We ran r2SCAN+U on monoclinic V2O3 and found that its mass density is 4.91 g/cc and its energy relative to competing phases is -47 meV per atom. As measured, V2O3 (corundum, R-3c) has a density of 4.87 g/cm³ (given as specific gravity).
We ran r²SCAN on Ta3Ir12Ge2 in Cm and found that its mass density is 19.44 g/cc, its cohesive energy Ec is 7.43 eV per atom and its DOS at EF is 0.43 per eV per atom.
We ran r2SCAN+rVV10 on MnRu2Se5 in #29 and found that its mass density is 7.25 g/cc, its energy relative to competing phases is 83 meV per atom and its cohesive energy Ec is 4.36 eV per atom.
We ran r²SCAN on Sc4MoB4O3 in #164 and found that its mass density is 5.02 g/cc, its energy relative to competing phases is 112 meV per atom, its cohesive energy Ec is 6.53 eV per atom and its DOS at EF is 0.30 per eV per atom.
We ran r²SCAN on MgB2C2 in #58 and found that its mass density is 2.53 g/cc, its energy relative to competing phases is -113 meV per atom and its cohesive energy Ec is 6.09 eV per atom.
We ran rev-vdW-DF2 on RhBi in #191 and found that its mass density is 11.88 g/cc and its DOS at EF is 0.781 per eV per atom. When RhBi (P63/mmc) is measured, the density is 12.65 g/cm³ (pycnometric).
When amorphous FeCoTaCr (atomic ratio Fe:Co:Ta:Cr = 57:21:12:10) is calculated with r²SCAN (remark: a learned potential made the glass), the ρ is 9.37 g/cc.
When amorphous Si70Al30 oxide is calculated with a learned potential, the ρ is 2.328 g/cc, the atomic number density ρ0 is 69.659 atoms/nm³ and the mean cation co-ordination number is 4.047.
We ran GGA-PBEsol on Ba3Bi2 in R-3c and found that its mass density is 5.303 g/cc, its mean NN distance is 3.452 angstrom, its unit-cell parameter a is 8.860 angstrom, its c-axis length is 22.94 angstrom and its ⟨d⟩ from the Ba site to its 4 NNs is 3.497 angstrom.
When MgV2(AsO4)2F2 in #1 is calculated with r2SCAN+U, the mass density is 3.96 g/cc and the energy relative to competing phases is 49 meV per atom.
When TaRhGa in Pnma is calculated with r²SCAN, the mass density is 12.67 g/cc, the energy relative to competing phases is 121 meV per atom, the cohesive energy Ec is 5.86 eV per atom and the DOS at EF is 0.58 per eV per atom.
We ran r²SCAN on CoAl2Si in #139 and found that its mass density is 4.32 g/cc, its energy relative to competing phases is 87 meV per atom, its cohesive energy Ec is 4.41 eV per atom and its DOS at EF is 0.28 per eV per atom.
We ran r2SCAN+rVV10 on Pb2WMoO8 in I-4 and found that its mass density is 7.72 g/cc, its energy relative to competing phases is 0 meV per atom and its cohesive energy Ec is 5.67 eV per atom. In experiments on PbMo0.5W0.5O4 (alloy, tungstenian wulfenite (chillagite), I41/a), the density is 7.5 g/cm³ (single crystal, natural mineral, specific gravity, W:Mo about 1:1).
When TiSe in #62 is calculated with r2SCAN+rVV10, the mass density is 6.06 g/cc, the energy relative to competing phases is 19 meV per atom, the cohesive energy Ec is 5.11 eV per atom and the DOS at EF is 0.26 per eV per atom.
When MnFeF6 in C2/c is calculated with r2SCAN+U, the mass density is 3.71 g/cc and the energy relative to competing phases is 15 meV per atom.
We ran r2SCAN+rVV10 on amorphous Zr–Ta–Ba–La–O (18.2 at.% Zr, 9.9 at.% Ta, 3.3 at.% Ba, 1.7 at.% La and 66.9 at.% O) (remark: a learned potential made the glass) and found that its ρ is 6.438 g/cc, its tensile modulus is 117.051 GPa, its mean number of nearest neighbours around a cation is 6.624, its average bond distance is 2.217 angstrom and its formation energy per atom is -3.457 eV per atom.